First-principles data

crystal	space group	method	result
CaCl2	Fm-3m	DFT-r2SCAN	volume of the unit cell 301.3 Å³; number of atoms in the cell 12
intermetallic Ti3Ru5Al4	No. 25	MACE-MPA-0 (machine-learned potential)	volume of the unit cell 171.3 Å³; number of atoms in the cell 12
intermetallic Nb5MoSn2	No. 115	DFT-r2SCAN	unit cell volume (8 atoms) 145.9 Å³; volume per atom 18.24 Å³
intermetallic MnRh	No. 221	DFT-PBEsol	cell volume V (2 atoms) 26.67 Å³; volume per atom 13.33 Å³
Ag	Fm-3m	EAM (force field)	volume of the conventional unit cell (4 atoms) 68.42 Å³
C11H15LaO10	No. 2	r2SCAN+rVV10	unit cell volume (74 atoms) 703.0 Å³; volume per atom 9.500 Å³
CsCuO2 (cesium copper oxide)	No. 63	DFT-r2SCAN	cell volume (Z = 4) 350.7 Å³
Li4CuBr5 (lithium copper bromide)	No. 160	PET-MAD-S 1.6 (machine-learned potential)	unit cell volume (hexagonal axes, 30 atoms) 727.0 Å³